Computed values

According to DFT (LDA), ScTlGeF6 (P312) has a volume of 16.9 Å^3/atom. According to DFT-HSE06, Ni2GaGeO6 (R3) has a calculated smallest valence-to-conduction band separation at the same k-point of 1.80 eV. According to DFT-HSE06, gallosilicate bromide sodalite (Na4Ga3Si3O12Br) has a calculated smallest valence-to-conduction band separation at the same k-point of 5.69 eV. At the DFT (LDA) level, monoclinic YBi3O2S4 (Cm) shows a volume of 20.3 Å^3/atom. According to DFT-r2SCAN, monoclinic CoPt3 (C2/m) has a bulk resistivity times mean free path along the axis where the product is largest of 10.7 ×10⁻¹⁶ Ω m² and a spin polarisation of the current of 16 %. At the r²SCAN+rVV10 level, triclinic N2S4O2 (P-1) shows a volume of 18.1 Å^3/atom. At the r²SCAN+rVV10 and r²SCAN level, WMo2S6 (P-6m2) shows a peak center of the strongest Raman line of 385 1/cm, an area percentage of the strongest Raman peak of 41, a differential Raman cross section per unit volume of the strongest line of 1300 ×10⁻⁹ per cm per sr, a total Raman scattering efficiency of 3300 ×10⁻⁹ per cm per sr and an average electronic contribution to the dielectric constant of 10.82. According to r²SCAN+rVV10, hexagonal ZnTe (P6_3mc) has a vibrational free energy at 50 K of 23 meV/atom, a vibrational free energy at 100 K of 16 meV/atom, a vibrational free energy at 200 K of -9 meV/atom, a vibrational free energy at 298 K of -46 meV/atom, a vibrational free energy at 600 K of -204 meV/atom and a vibrational free energy at 1000 K of -473 meV/atom.